Simulation summary

TaW5 (Cmmm, No. 65) was studied in TPSS, where its energy of formation equals -0.06 eV per atom.

Within r2SCAN+U+rVV10, Cu3(SeO3)2F2 (C2/m, No. 12) is found to have an energy of formation of -1.05 eV per atom.

Au5Zn2 (C2/c, No. 15) was studied in DFT-r2SCAN, where its energy of formation equals -0.14 eV per atom.

Within DFT-r2SCAN, Ba6Au5Bi (Immm, No. 71) is found to have an energy of formation of -0.82 eV per atom.